First-principles data

BaGeAs2O8 (C2/m) / r²SCAN / volume of the unit cell: 336.8 Å³ / number of atoms in the cell: 24
RuCu6Ni2 (Immm) / HSE (remark: doubtful) / volume of the unit cell (18 atoms): 220.9 Å³ / volume per atom: 12.27 Å³
Pb3SSeTe (P3m1) / GGA-PBEsol / volume of the unit cell (Z = 1): 174.1 Å³
Al3GaP3As (Pmm2) / GGA-PBEsol / volume of the unit cell: 167.6 Å³ / number of formula units Z: 1
Cd2Hg2ZnTe5 (Cm) / r²SCAN / volume of the unit cell (20 atoms): 677.7 Å³ / volume per atom: 33.89 Å³
Sc2Zr (C2/c) / r²SCAN / volume of the unit cell (12 atoms): 289.9 Å³
Fe3Co2 (I4/mmm) / EAM (force field) / volume of the unit cell (10 atoms): 114.3 Å³
NiCr2Se4 (C2/m) / r²SCAN / volume of the unit cell (Z = 2): 263.1 Å³
In4Al3P6As (R3m) / HSE / volume of the unit cell (hexagonal axes, 42 atoms): 997.8 Å³
VWMn4 (P-3m1) / r²SCAN / volume of the unit cell: 142.1 Å³ / number of formula units Z: 2 / volume per atom: 11.84 Å³
CaLu2PbPo2 (P-3m1) / GGA-PBEsol / volume of the unit cell (Z = 1): 182.7 Å³
HfCo2 (Fd-3m) / r²SCAN (remark: doubtful) / volume of the unit cell: 327.1 Å³ / number of atoms in the cell: 24 / volume per atom: 13.63 Å³